Calculated properties

Within r2SCAN with HSE06 band edges, a Mn substitutional on Cu in sulvanite-type Cu₃VSe₄ is found to have an E_ZPL (hole capture, initial charge -1) of 1.04 eV, a d_FC (hole capture, initial charge state -1) of 0.06 eV, a vertical emission energy for radiative hole capture by the -1 state of 0.98 eV and a spectral width of the emission at T = 300 K (h⁺ capture, initial q = -1) of 0.13 eV.

A H substitutional on C in 3C-SiC was studied in r2SCAN with HSE06 band edges (remark: further charges may be stable), where its zero-phonon line energy E_ZPL for capture of an electron by the defect with charge +3 equals 1.28 eV, its Franck-Condon shift d_FC for capture of an electron by a center of charge +3 equals 0.59 eV, its ⟨ħω⟩ (e⁻ capture, initial q = +3) equals 49 meV, its S (Huang–Rhys, lower bound) for e⁻ capture at q = +3 equals 12.0, its classical NMP barrier (e⁻ capture, initial charge state +3) equals 0.20 eV and its free-to-bound emission peak (radiative electron capture, initial q = +3) equals 0.69 eV.

Within r2SCAN with HSE06 band edges, a Li substitutional on Mg in Mg₆GeO₈ (Fm3̄m) (remark: further charges may be stable) is found to have a zero-phonon line energy E_ZPL for capture of an electron by the defect with charge 0 of 4.51 eV, a Franck-Condon shift d_FC for capture of an electron by a center of charge 0 of 1.39 eV, a ⟨ħω⟩ (e⁻ capture, initial q = 0) of 66 meV, a S (Huang–Rhys, lower bound) for e⁻ capture at q = 0 of 21.0, a classical NMP barrier (e⁻ capture, initial charge state 0) of 1.75 eV and a free-to-bound emission peak (radiative electron capture, initial q = 0) of 3.12 eV.

A Se antisite on the Cd site in Cd₂OSe (I4̄2d) was studied in r2SCAN with HSE06 band edges (remark: further charges may be stable), where its E_ZPL (hole capture, initial charge +1) equals 0.45 eV, its d_FC (hole capture, initial charge state +1) equals 0.55 eV, its average phonon energy for hole capture in charge state +1 equals 18 meV, its lower bound on the Huang–Rhys factor S for hole capture in charge state +1 equals 30.7 and its classical hole capture barrier from the configuration coordinate diagram (initial charge +1) equals 0.00 eV.

Within r2SCAN with HSE06 band edges, a native O interstitial in Sr₇Hf(BO₃)₆ (R3̄) (remark: further charges may be stable) is found to have a zero-phonon line energy E_ZPL for capture of an electron by the defect with charge -1 of 3.44 eV, a Franck-Condon shift d_FC for capture of an electron by a center of charge -1 of 2.01 eV, a free-to-bound emission peak (radiative electron capture, initial q = -1) of 1.43 eV and an emission FWHM at 300 K for electron capture in charge state -1 of 0.94 eV.

A Na substitutional on Zn in ZnInGaO₄ (R3m) was studied in r2SCAN with HSE06 band edges (remark: further charges may be stable), where its zero-phonon line energy E_ZPL for capture of an electron by the defect with charge 0 equals 2.14 eV, its ⟨ħω⟩ (e⁻ capture, initial q = 0) equals 55 meV and its free-to-bound emission peak (radiative electron capture, initial q = 0) equals 1.52 eV.

Within r2SCAN with HSE06 band edges, the Li interstitial in Be₂PN₃ (Cmc2₁) (remark: further charges may be stable) is found to have an E_ZPL (hole capture, initial charge 0) of 5.20 eV, a d_FC (hole capture, initial charge state 0) of 2.15 eV, an average phonon energy for hole capture in charge state 0 of 72 meV, a lower bound on the Huang–Rhys factor S for hole capture in charge state 0 of 29.9, a classical hole capture barrier from the configuration coordinate diagram (initial charge 0) of 1.08 eV and a vertical emission energy for radiative hole capture by the 0 state of 3.05 eV.

A F substitutional on Se in Ag₂ZnGeSe₄ (I4̄) was studied in r2SCAN with HSE06 band edges, where its E_ZPL (hole capture, initial charge -1) equals 0.74 eV, its d_FC (hole capture, initial charge state -1) equals 0.20 eV, its average phonon energy for hole capture in charge state -1 equals 18 meV, its lower bound on the Huang–Rhys factor S for hole capture in charge state -1 equals 11.3, its classical hole capture barrier from the configuration coordinate diagram (initial charge -1) equals 0.36 eV and its vertical emission energy for radiative hole capture by the -1 state equals 0.54 eV.

Within r2SCAN with HSE06 band edges, a N antisite on the S site in Ca(SCN)₂ (C2/c) is found to have a zero-phonon line energy E_ZPL for capture of an electron by the defect with charge 0 of 3.19 eV, a Franck-Condon shift d_FC for capture of an electron by a center of charge 0 of 1.02 eV, a ⟨ħω⟩ (e⁻ capture, initial q = 0) of 35 meV, a S (Huang–Rhys, lower bound) for e⁻ capture at q = 0 of 28.9 and a free-to-bound emission peak (radiative electron capture, initial q = 0) of 2.17 eV.

Bi vacancy in TbBi2O4Br (P4/mmm) was studied in r2SCAN with HSE06 band edges (remark: further charges may be stable), where its zero-phonon line energy E_ZPL for capture of an electron by the defect with charge +1 equals 1.35 eV, its Franck-Condon shift d_FC for capture of an electron by a center of charge +1 equals 1.46 eV, its ⟨ħω⟩ (e⁻ capture, initial q = +1) equals 88 meV and its classical NMP barrier (e⁻ capture, initial charge state +1) equals 0.00 eV.

O vacancy in K2Na4Be2O5 (P42/mnm) (site 2a at 0 0 0) was studied in r2SCAN with HSE06 band edges (remark: further charges may be stable), where its zero-phonon line energy E_ZPL for capture of an electron by the defect with charge +2 equals 2.08 eV, its Franck-Condon shift d_FC for capture of an electron by a center of charge +2 equals 1.14 eV, its ⟨ħω⟩ (e⁻ capture, initial q = +2) equals 48 meV, its S (Huang–Rhys, lower bound) for e⁻ capture at q = +2 equals 23.7, its classical NMP barrier (e⁻ capture, initial charge state +2) equals 0.19 eV and its free-to-bound emission peak (radiative electron capture, initial q = +2) equals 0.94 eV.

Within r2SCAN+rVV10 with HSE06 band edges, an O antisite on the N site in CdCON₂H₄Cl₂ (P1̄) (2i site at (0.23, 0.84, 0.42)) is found to have an E_ZPL (hole capture, initial charge 0) of 3.77 eV, a d_FC (hole capture, initial charge state 0) of 1.49 eV, an average phonon energy for hole capture in charge state 0 of 35 meV, a lower bound on the Huang–Rhys factor S for hole capture in charge state 0 of 42.6, a classical hole capture barrier from the configuration coordinate diagram (initial charge 0) of 0.88 eV and a vertical emission energy for radiative hole capture by the 0 state of 2.28 eV.

An Al-site vacancy in ordered Ga₀.₁₂₅Al₀.₈₇₅N (Cm) (Wyckoff position 4b at (0.33, 0.25, 0.17)) was studied in HSE06 hybrid DFT, where its zero-phonon line energy E_ZPL for capture of an electron by the defect with charge -2 equals 2.33 eV, its Franck-Condon shift d_FC for capture of an electron by a center of charge -2 equals 0.81 eV, its ⟨ħω⟩ (e⁻ capture, initial q = -2) equals 75 meV, its S (Huang–Rhys, lower bound) for e⁻ capture at q = -2 equals 10.9, its classical NMP barrier (e⁻ capture, initial charge state -2) equals 0.71 eV and its free-to-bound emission peak (radiative electron capture, initial q = -2) equals 1.52 eV.

Within r2SCAN+rVV10 with HSE06 band edges, an As-site vacancy in Cs₃AsS₄ (Pnma) is found to have an E_ZPL (hole capture, initial charge -1) of 2.18 eV, a d_FC (hole capture, initial charge state -1) of 0.60 eV, a vertical emission energy for radiative hole capture by the -1 state of 1.58 eV and a spectral width of the emission at T = 300 K (h⁺ capture, initial q = -1) of 0.43 eV.

A native Ag interstitial in AgBS₂ (R3c) was studied in r2SCAN with HSE06 band edges (remark: further charges may be stable), where its E_ZPL (hole capture, initial charge -1) equals 1.97 eV, its d_FC (hole capture, initial charge state -1) equals 0.37 eV, its vertical emission energy for radiative hole capture by the -1 state equals 1.60 eV and its spectral width of the emission at T = 300 K (h⁺ capture, initial q = -1) equals 0.34 eV.

Within r2SCAN with HSE06 band edges, interstitial Sc in Sc2SeS2 (Immm) (remark: further charges may be stable) is found to have an E_ZPL (hole capture, initial charge +2) of 1.59 eV, a d_FC (hole capture, initial charge state +2) of 0.30 eV, an average phonon energy for hole capture in charge state +2 of 31 meV, a lower bound on the Huang–Rhys factor S for hole capture in charge state +2 of 9.5, a classical hole capture barrier from the configuration coordinate diagram (initial charge +2) of 1.41 eV and a vertical emission energy for radiative hole capture by the +2 state of 1.29 eV.